Within DFT (r2SCAN), HfTiNiRh (F-43m, no. 216) is found to have a K0 of 173 GPa.
Within DFT (r2SCAN), Zr2ZnGa2 (Fdd2, no. 43) is found to have a real dielectric function ε1(633 nm) of 2.4 and an imaginary part of the dielectric function at 633 nm of 17.
Cu6AuGe2 (P-62m, no. 189) was studied in DFT (r2SCAN), where its mean atoms-in-molecules (AIM) basin volume for Cu equals 11.9 Å³, its mean atoms-in-molecules (AIM) basin volume for Au equals 18.3 Å³ and its mean atoms-in-molecules (AIM) basin volume for Ge equals 15.2 Å³.
Within rev-vdW-DF2, a 2D form of VS2 (Cmce, no. 64) (1 layer) is found to have a cleaving energy of 0.42 J m-2.